r2SCAN+rVV10 gives Ba2TeBr2F in Ibam a magnetic moment at the Te site of 0.06 μ_B.
DFT-r2SCAN gives Ti3MnCo4 in R-3m a magnetic moment at the Mn site of 3.52 μ_B.
r2SCAN+rVV10 gives K3Cu2PuCl9 in C2/m a magnetic moment at the Cu site of -0.28 μ_B and a magnetic moment at the Pu site of 4.48 μ_B.
r2SCAN+U+rVV10 predicts that KBiCrCl6 in C2/c has a magnetic moment at the Cr site of 3.46 μ_B.
DFT-r2SCAN gives Sc3Mg3Co in Fd-3m a magnetic moment at the Sc site of 0.16 μ_B and a magnetic moment at the Co site of -0.60 μ_B.
r2SCAN+rVV10 gives (ClO2)RhF5 in P21/c a magnetic moment at the Rh site of 0.54 μ_B.
DFT-r2SCAN predicts that Sc2MnRu5B2 in P4/mbm has a magnetic moment at the Mn site of 3.16 μ_B.
r2SCAN+rVV10 predicts that CoVSe2 in P-4m2 has a magnetic moment at the Co site of 1.73 μ_B, a magnetic moment at the V site of -1.55 μ_B and a magnetic moment at the Se site of 0.08 μ_B.
DFT-r2SCAN gives TaFeGa in Imma a magnetic moment at the Ta site of 0.03 μ_B, a magnetic moment at the Fe site of 2.33 μ_B and a magnetic moment at the Ga site of -0.04 μ_B.
DFT-r2SCAN gives HfVPd14 in P4/mmm a magnetic moment at the V site of 1.62 μ_B.
DFT-r2SCAN gives LiNpCu2P2 in P-3m1 a magnetic moment at the Np site of 3.62 μ_B and a magnetic moment at the P site of -0.04 μ_B.
r2SCAN+U gives Eu2VO4 in C2/m a magnetic moment at the Eu site of 6.43 μ_B and a magnetic moment at the V site of 1.29 μ_B.